Computed values

Compound & Space group & Method & Volume of the conventional unit cell [Å³] & Number of formula units Z & Volume per atom [Å³] \\
\hline
Cd2Zn2Se3Te & Cm & HSEsol & 422.9 & 2 & 26.43 \\